First-principles data

Formula  Space group  System  Method  Remark  Result
ordered Hf₀.₅Zr₀.₅O₂  Pc  Sr_Hf–W_Hf pair, an ordered alloy  hybrid DFT (HSE06)  the host may rearrange around Sr_Hf–W_Hf(+3); the host may rearrange around Sr_Hf–W_Hf(+2)  (3+/2+) thermodynamic transition level above the valence band edge 0.43 eV; (3+/2+) thermodynamic transition level below the conduction band edge 5.16 eV
AlCu₂InSe₄  I4̄2m  point defect Mg_Cu  r2SCAN with HSE06 band edges  -  (+/0) thermodynamic transition level above the valence band edge 1.16 eV; donor ionization energy (+/0) 0.02 eV